We ran r²SCAN on ZrNi glass (atomic ratio Zr:Ni = 78:22) (remark: a learned potential made the glass; this method failed its lab check) and found that its total thermal conductivity (100 K) is 2.07 W/(m K), its total thermal conductivity (150 K) is 2.91 W/(m K), its total thermal conductivity (200 K) is 3.71 W/(m K), its total thermal conductivity (250 K) is 4.49 W/(m K), its total thermal conductivity (400 K) is 6.89 W/(m K) and its total thermal conductivity (500 K) is 8.54 W/(m K).
When amorphous W76Ni24 is calculated with r²SCAN (remark: a learned potential made the glass; some cells are partly ordered; this method failed its lab check), the total thermal conductivity (100 K) is 2.20 W/(m K), the total thermal conductivity (150 K) is 3.14 W/(m K), the total thermal conductivity (200 K) is 4.06 W/(m K), the total thermal conductivity (250 K) is 4.98 W/(m K), the total thermal conductivity (400 K) is 7.73 W/(m K) and the total thermal conductivity (500 K) is 9.58 W/(m K).
We ran r²SCAN on amorphous Zr50Si31Ti19 (remark: a learned potential made the glass; this method failed its lab check) and found that its total thermal conductivity (100 K) is 1.60 W/(m K), its total thermal conductivity (150 K) is 2.26 W/(m K), its total thermal conductivity (200 K) is 2.88 W/(m K), its total thermal conductivity (250 K) is 3.49 W/(m K), its total thermal conductivity (400 K) is 5.33 W/(m K) and its total thermal conductivity (500 K) is 6.58 W/(m K).
When MgCuP glass (atomic ratio Mg:Cu:P = 56:23:21) is calculated with r²SCAN (remark: a learned potential made the glass; the alloy has partly unmixed; this method failed its lab check), the total thermal conductivity (600 K) is 4.40 W/(m K).